Simulation summary

At the DFT-PBEsol level, the lithium silver fluoride LiAgF₂ (space group R-3m) shows a unit-cell volume (hexagonal axes, Z = 3) of 129.0 Å³ and a volume per atom of 10.75 Å³.

At the SevenNet-0 (machine-learned potential) level, the scandium lead tin oxide Sc₂PbSnO₆ (space group P4/mmm) shows a cell volume (Z = 1) of 137.4 Å³.

At the DFT (r2SCAN) level, Ag₅Ga intermetallic (space group C2/m) shows a unit-cell volume (12 atoms) of 204.7 Å³ and a volume per atom of 17.06 Å³.

According to revPBE, ZrTaC2 (space group R-3m) has a unit cell volume (hexagonal axes, 12 atoms) of 145.7 Å³.

According to DFT (r2SCAN), InPd2SnBi (space group C2/m) has a unit cell volume (20 atoms) of 452.0 Å³.

At the DFT (r2SCAN) level, NaGdCu6O8 (space group Pm-3) shows a unit cell volume (Z = 1) of 170.4 Å³ and a volume per atom of 10.65 Å³.

According to PET-MAD-S 1.6 (machine-learned potential), Ta₄GaSe₄S₄ (space group F-43m) has a unit cell volume of 1109 Å³ and a number of atoms in the cell of 52.

At the r²SCAN+rVV10 level, the zinc tin chloride ZnSnCl₆ (space group P312) shows a unit cell volume of 177.4 Å³, a number of formula units Z of 1 and a volume per atom of 22.18 Å³.

According to DFT (r2SCAN), the titanium tungsten carbide TiW₂C₃ (space group P6₃/mmc) has a unit cell volume of 123.5 Å³, a number of atoms in the cell of 12 and a volume per atom of 10.29 Å³.

At the mBEEF level, the molybdenum silicide Mo₂Si (space group I4/mcm) shows a unit cell volume (Z = 4) of 170.1 Å³ and a volume per atom of 14.17 Å³.

According to RPBE, K₂CuSbCl₆ (space group Fm-3m) has a volume of the conventional unit cell (40 atoms) of 1196 Å³ and a volume per atom of 29.89 Å³.

According to DFT-PBE, the potassium palladium oxide K₂PdO₃ (space group C2/m) has a unit-cell volume (Z = 4) of 350.9 Å³.

At the DFT (r2SCAN) level, ScSiCN (space group P63mc) shows a unit cell volume of 89.28 Å³ and a number of formula units Z of 2.

At the DFT-PBE level, Ga₂Al₂PN₃ (space group Pmm2) shows a unit cell volume (Z = 1) of 105.5 Å³.

According to PET-MAD-S 1.6 (machine-learned potential), ScBiO4 (space group Cmmm) has a conventional cell volume (12 atoms) of 154.3 Å³.

According to DFT (r2SCAN), Cu2GeS3 (space group Imm2) has a unit cell volume of 220.7 Å³ and a number of atoms in the cell of 12.

According to DFT (r2SCAN), the vanadium palladium silicide VPdSi (space group Pnma) has a cell volume V (12 atoms) of 170.9 Å³ and a volume per atom of 14.24 Å³.

At the HSE12 level, RbPI₆ (space group C2/m) shows a conventional cell volume of 789.6 Å³ and a number of formula units Z of 2.

According to DFT (r2SCAN), Cs₃(N₃)Se (space group P-42₁m) has a unit-cell volume (14 atoms) of 481.9 Å³.

At the DFT-PBEsol level, the titanium tantalum nitride Ti₅Ta₂N₈ (space group P-1) shows a unit cell volume of 150.6 Å³ and a number of atoms in the cell of 15.

At the DFT (r2SCAN) level, the yttrium cobalt nickel arsenide Y₂CoNi₃As₄ (space group P-4m2) shows a cell volume V of 159.0 Å³ and a number of atoms in the cell of 10.

At the DFT-PBE level, La₂CoNiZn₂ intermetallic (space group Pmc2₁) shows a volume of the unit cell (Z = 2) of 236.2 Å³ and a volume per atom of 19.68 Å³.

According to hybrid DFT (HSE06), the calcium gold silicide CaAu₂Si₂ (space group Fmmm) has a volume of the unit cell of 378.2 Å³ and a number of atoms in the cell of 20.

According to PBE+D3(BJ), the copper gallium iodide CuGaI₄ (space group P2/m) has a cell volume V of 182.3 Å³ and a number of formula units Z of 1.

At the DFT (r2SCAN) level, the thallium telluride Tl₂Te₃ (space group C2/c) shows a unit-cell volume of 695.6 Å³ and a number of formula units Z of 4.

At the PET-OMat-S+D3(BJ) (machine-learned potential) level, the niobium oxide Nb₂O₅ (space group P2₁/m) shows a unit cell volume of 181.4 Å³, a number of formula units Z of 2 and a volume per atom of 12.96 Å³.

According to PET-OMat-S (machine-learned potential), the zirconium tin sulfide ZrSnS₄ (space group I-4) has a volume of the conventional unit cell of 380.8 Å³ and a number of formula units Z of 2.

At the PET-OMAD-S (machine-learned potential) level, WC-type NbN (space group P-6m2) shows a cell volume (Z = 1) of 21.34 Å³ and a volume per atom of 10.67 Å³.

At the DFT (r2SCAN) level, Ta₄FeGa intermetallic (space group P4/mcc) shows a cell volume V of 196.2 Å³ and a number of formula units Z of 2.

According to r²SCAN+U, Mg₂MnSbO₆ (space group P1) has a cell volume V of 107.3 Å³ and a number of formula units Z of 1.

At the GFN1-xTB (tight binding) level, Ge (space group C2/m) shows a conventional cell volume (12 atoms) of 309.8 Å³.

According to r²SCAN+rVV10, the indium gallium antimonide InGa₃Sb₁₇ (space group P3m1) has a volume of the conventional unit cell of 626.4 Å³ and a number of atoms in the cell of 21.